First-principles data

compound	symmetry	functional	result
AuAlTe$_{2}$	I-42d	r2SCAN meta-GGA	mean atomic volume 30.0 Å³/atom
Mg$_{2}$PtAg	P4/mmm	r2SCAN meta-GGA	R at λ = 450 nm 69 %; R at λ = 550 nm 67 %; R at λ = 633 nm 76 %; R at λ = 650 nm 78 %